First-principles data

orthorhombic La2Te4SeS [Amm2], at 300 K / r²SCAN+rVV10 / median speed (heat carriers along the best direction) 1.6 km/s / median lifetime (heat carriers along the best direction) 5.6 ps